At the r2SCAN with HSE06 band edges level, a-Al₂O₃ covered by crystalline V₃TaN₄, interfacial oxygen 7 nm⁻² (remark: a learned potential made the glass; doubtful) shows a barrier height ΦBp of 2.169 eV. At the r²SCAN level, Mg2C3 [Pnnm] (at 600 K) shows a phonon frequency at which cumulative κ_lat reaches 50% of the total of 116 1/cm and a phonon frequency at which cumulative κ_lat reaches 90% of the total of 279 1/cm. At the LDA level, tetragonal Ta₂NbSi₂ [P4/mbm, tetragonal] shows an enthalpy of formation of -0.62 eV per atom. At the r²SCAN level, PbDyCuSe3 [Pnma] shows a square root of the a-axis mean-square displacement of Pb at 298 K of 0.196 angstrom, an rms displacement u_rms of Pb along [010] at T = 298 K of 0.179 angstrom, a u_rms of Pb along c at 298 K of 0.151 angstrom, a square root of the a-axis mean-square displacement of Dy at 298 K of 0.095 angstrom, an rms displacement u_rms of Dy along [010] at T = 298 K of 0.086 angstrom and a u_rms of Dy along c at 298 K of 0.109 angstrom. According to r²SCAN, tetragonal Ta₄Ir₅Sb₅ [I4̄, tetragonal] has a single-axis rms displacement u_rms (Ta, 0 K) of 0.027 angstrom, a single-axis rms displacement u_rms (Ir, 0 K) of 0.027 angstrom and a single-axis rms displacement u_rms (Sb, 0 K) of 0.032 angstrom. At the r²SCAN level, tetragonal CeIr₂Si [I4₁/amd, tetragonal] shows a density of states at the Fermi level with spin-orbit coupling of 0.71 per eV per atom. At the r²SCAN level, the interface of NiSi(212) on Si(001) (remark: an idealized interface; this method failed its lab check) shows an electron Schottky barrier height of 0.57 eV and a Schottky barrier height for holes of 0.21 eV. At the r²SCAN level, cubic Fe₃Ni [Pm3̄n, cubic] shows an average Bader volume of Fe of 11.4 Å^3 and an average Bader volume of Ni of 12.7 Å^3. According to HSE06+SOC, mobile electrons in cubic Yb₄Mg₄Fe₃H₂₂ [P4̄3m, cubic] has a thermopower at 900 K for a doping level of 1e+18 cm⁻³ of -718 μV/K, a thermopower at 900 K for a doping level of 1e+19 cm⁻³ of -546 μV/K, a thermopower at 900 K for a doping level of 1e+20 cm⁻³ of -351 μV/K and a thermopower at 900 K for a doping level of 1e+21 cm⁻³ of -170 μV/K. At the r²SCAN level, monoclinic Y₃Zn₄Ga₂ [C2/m, monoclinic] shows an Y 4d PDOS at EF (states/eV/Y atom) of 1.15, a Zn 3d PDOS at EF (states/eV/Zn atom) of 0.018, a Ga 4s PDOS at EF (states/eV/Ga atom) of 0.011 and a Ga 4p PDOS at EF (states/eV/Ga atom) of 0.32. According to r²SCAN, monoclinic Ca₂PtRuO₆ [C2/m, monoclinic] has an enthalpy of formation of -1.87 eV per atom. At the r2SCAN+U level, triclinic SrCa₇Mn₆Ti₂O₂₀ [P1, triclinic] shows a Sr 4d PDOS at EF (states/eV/Sr atom) of 0.004, a Ca 3d PDOS at EF (states/eV/Ca atom) of 0.003, a Mn 3d PDOS at EF (states/eV/Mn atom) of 0.13, a Ti 3d PDOS at EF (states/eV/Ti atom) of 0.003 and an O 2p PDOS at EF (states/eV/O atom) of 0.027.